DFT results

We ran PBEsol on Au2 Pd1 Pt12 in C2/m and found that its unit cell volume is 456.9 Å³, its number of atoms in the cell is 30 and its volume per atom is 15.23 Å³.